DFT results

| crystal | functional | cell volume V [Å³] | number of formula units Z |
|---|---|---|---|
| zinc-blende InN | vdW-DF-cx | 128.1 | 4 |